Computed values

MACE-MPA-0 (machine-learned potential) gives cubic Mg₃Gd (Fm-3m) (remark: not the ground state) a unit cell volume of 393.3 Å³, a number of atoms in the cell of 16 and a volume per atom of 24.58 Å³. PET-OMat-S (machine-learned potential) gives hexagonal GaCrP (P-62m) a unit cell volume of 119.0 Å³ and a number of atoms in the cell of 9. MACE-MPA-0 (machine-learned potential) gives hexagonal PdCo (P-6m2) a unit cell volume (Z = 1) of 26.89 Å³. MACE-MPA-0 (machine-learned potential) predicts that HfW2TiSi4 (Pm) (remark: doubtful: it relaxed to a cell whose proportions differ from the given one's by over 8%) has a volume of the unit cell of 120.1 Å³ and a number of formula units Z of 1. GGA-PBEsol gives tetragonal TaMoN (P4/nmm) a unit cell volume of 72.84 Å³ and a number of formula units Z of 2. GGA-PBEsol predicts that cubic SnB₃O₆ (Pa-3) has a cell volume of 1206 Å³ and a number of formula units Z of 8. r²SCAN gives orthorhombic Mg₂CuGa₃ (Pmm2) a volume of the conventional unit cell of 101.9 Å³ and a number of atoms in the cell of 6. MEAM (force field) gives hexagonal elemental iron (Fe) (P6/mmm) a cell volume of 35.76 Å³, a number of atoms in the cell of 3 and a volume per atom of 11.92 Å³. PET-OMat-S (machine-learned potential) predicts that AlGa3P4 (P-43m) has a unit cell volume (8 atoms) of 167.0 Å³ and a volume per atom of 20.87 Å³. PET-OMat-S (machine-learned potential) predicts that Mg6CdIn (P-6m2) has a unit cell volume (8 atoms) of 178.0 Å³. rev-vdW-DF2 predicts that tetragonal CdHg₄Se₅ (I-4m2) has a volume of the conventional unit cell of 609.7 Å³ and a number of formula units Z of 2. r²SCAN gives orthorhombic Ho₃Fe₄Ge₄ (Immm) a unit cell volume (Z = 2) of 383.5 Å³ and a volume per atom of 17.43 Å³. r2SCAN+rVV10 predicts that rhombohedral ordered In₀.₅Ga₀.₅As₀.₅P₀.₅ (R3m) has a unit-cell volume (hexagonal axes, 12 atoms) of 287.9 Å³ and a volume per atom of 23.99 Å³. GGA-PBEsol gives tetragonal Cs₂AuSbI₆ (P4/mmm) a unit cell volume of 411.9 Å³, a number of atoms in the cell of 10 and a volume per atom of 41.19 Å³. r²SCAN predicts that monoclinic K₂IrCl₄F₂ (C2/m) has a cell volume V of 419.9 Å³ and a number of formula units Z of 2. r²SCAN predicts that hexagonal ReMnSi (P-62m) has a cell volume (Z = 3) of 122.5 Å³. LAK predicts that cubic TiCoCuIn (F-43m) has a unit-cell volume (Z = 4) of 239.6 Å³. r²SCAN gives cubic chromium disulfide (CrS₂) (Pa-3) a unit-cell volume of 192.1 Å³ and a number of atoms in the cell of 12. GGA-PBE gives trigonal ordered Mg₀.₂₅Cd₀.₂₅Zn₀.₅O (P3m1) a volume of the conventional unit cell (8 atoms) of 107.4 Å³. AM05 gives indium mononitride (InN) a volume of the unit cell (4 atoms) of 62.08 Å³. r²SCAN gives La2Rh2Al (Cmce) a cell volume of 447.2 Å³ and a number of formula units Z of 4. GGA-PBEsol predicts that Mo2Ag2NiAl3 (P4mm) has a unit-cell volume of 118.2 Å³, a number of atoms in the cell of 8 and a volume per atom of 14.77 Å³. r²SCAN gives α-titanium (P6₃/mmc) a conventional cell volume (2 atoms) of 34.60 Å³. HSE06+D3 gives rhombohedral MgAsSe₃ (R-3) a unit cell volume (hexagonal axes) of 758.4 Å³ and a number of formula units Z of 6.